| Crystal | Space group | System | Method | Remark | Result | expt. |
|---|---|---|---|---|---|---|
| Y5BTe4 | I4, tetragonal | - | r2SCAN+rVV10 | - | density of states at the Fermi energy including spin-orbit interaction 0.40 per eV per atom | - |
| Ca2MgNpN4 | I4/mmm | - | r2SCAN meta-GGA | without LO-TO splitting | highest-frequency Γ mode without LO–TO splitting 607 cm⁻¹ | - |
| LaNiZnSn2 | P4/nmm, tetragonal | - | r2SCAN meta-GGA | - | λ_ep 0.33; proportion of the total e-ph coupling strength λ carried by the three lowest-lying branches 27 %; critical temperature for superconductivity 0.00 K; T_c^aniso 0.00 K; phonon-enhanced Sommerfeld coefficient 5.7 mJ/(K² mol of formula units); N(E_F) for both spins 0.36 per eV per atom | - |
| Mn4Fe2Ga3 | P-3m1 | - | PBEsol+DMFT at 600 K with a fixed double counting | - | share of the density of states projected onto magnetic ions at the poorer gap edge in dynamical mean-field theory (0 if there is no gap or a wide band sets it) 0.00 %; mean persistent Mn moment (DMFT) 2.95 μ_B | - |
| RbCrMo2O8 | P-3m1 | - | r2SCAN with spin–orbit coupling | - | orbital moment of Cr for a-axis magnetisation -0.032 μ_B | - |
| cation-ordered wurtzite Zn3WN4 | - | Mn(Zn) center, site 4b, x/a = 0.25, y/b = 0.33, z/c = 0.5 | r2SCAN with HSE06 band edges | - | zero-phonon line for electron capture in charge state +1 2.87 eV; reorganization energy for electron capture by the q = +1 defect 0.52 eV; mean phonon energy of the q → q − 1 electron-capture transition with q = +1 74 meV; lower-bound estimate of the Huang–Rhys parameter S for electron trapping in charge state +1 7.0; emission peak energy for radiative electron capture in charge state +1 2.35 eV | - |
| ZnTa2O6 | P321, trigonal | absolute temperature 300 K | r2SCAN meta-GGA | - | frequency ω at which the normalized cumulative κ_L reaches 50% 53 cm⁻¹; frequency ω at which the normalized cumulative κ_L reaches 90% 169 cm⁻¹ | - |
| NiCu5Al2 | P4/mmm | - | r2SCAN meta-GGA | - | mean Ni Bader volume 14.3 Å^3; mean Cu Bader volume 13.4 Å^3; mean Al Bader volume 6.6 Å^3 | - |
| RbBe2PuCl8 | R-3, rhombohedral | - | r2SCAN+rVV10 | - | V/N 25 A^3/atom | - |
| NaInGe2O6 | C2/c, monoclinic | absolute temperature 600 K | r2SCAN meta-GGA | - | ω at 50% κ_ph accumulation (100 nm grains) 62 cm⁻¹; ω at 90% κ_ph accumulation (100 nm grains) 263 cm⁻¹ | - |
| YbFe2O4 | R-3m, rhombohedral | - | PBE+U | - | total magnetic moment per atom 0.1 μB per atom | - |
| Ni3P-type Ta3Ge | - | - | r2SCAN meta-GGA | - | crystallographic density D_x 14.79 g cm⁻³; ΔE vs. competing phases 19 meV per atom; cohesive energy of the solid 7.25 eV per atom; electronic DOS g(E_F) 0.61 per eV per atom | density 14.83 g/cm³ (Fe3P type, X-ray density, X-ray powder diffraction) |